Compound, Space group, Method, Result
MgNb₂C, P6₃/mmc, r2SCAN, quadrupole coupling size (Nb) 46.1 MHz; highest NQR line (Nb) 7.68 MHz; field gradient Vzz (C) 0.15 ×10²¹ V/m²; field gradient's asymmetry (C) 0.00
Li₂MnV(PO₄)₂F₂, P-1, r2SCAN+U, quadrupole coupling size (Mn) 20.5 MHz; highest NQR line (Mn) 5.57 MHz; field gradient Vzz (V) -8.51 ×10²¹ V/m²; field gradient's asymmetry (V) 0.30; quadrupole coupling size (V) 10.7 MHz; highest NQR line (V) 2.27 MHz
BaHfOS2, P4/mmm, r2SCAN, quadrupole coupling size (Hf) 4942 MHz; highest NQR line (Hf) 1059 MHz; field gradient Vzz (O) -1.97 ×10²¹ V/m²; field gradient's asymmetry (O) 0.00; quadrupole coupling size (O) 1.22 MHz; highest NQR line (O) 0.366 MHz
SrAu₂Al₂, I4/mmm, r2SCAN, quadrupole coupling size (Al) 0.958 MHz; highest NQR line (Al) 0.288 MHz
Ta₃Nb₂Al, Cmmm, r2SCAN, quadrupole coupling size (Al) 2.69 MHz; highest NQR line (Al) 0.728 MHz
BiGaO₃, Pnma, r2SCAN, quadrupole coupling size (Ga) 1.40 MHz; highest NQR line (Ga) 0.799 MHz
RbGeBr3, Pna21, r2SCAN+rVV10, quadrupole coupling size (Ge) 19.3 MHz; highest NQR line (Ge) 3.20 MHz
Rb₂NaHoF₆, I4/m, r2SCAN, quadrupole coupling size (Na) 0.116 MHz; highest NQR line (Na) 0.058 MHz
Cs2KTlSb2, Ibam, r2SCAN+rVV10, quadrupole coupling size (Sb) 428 MHz; highest NQR line (Sb) 128 MHz
BaLa₂Pt₉, R-3m, r2SCAN, quadrupole coupling size (La) 16.1 MHz; highest NQR line (La) 3.46 MHz
In(NH₃)F₃, Aem2, r2SCAN+rVV10, quadrupole coupling size (N) 1.89 MHz; highest NQR line (N) 1.49 MHz
CrMn2Ru3, C2/c, r2SCAN, quadrupole coupling size (Mn) 11.0 MHz; highest NQR line (Mn) 3.17 MHz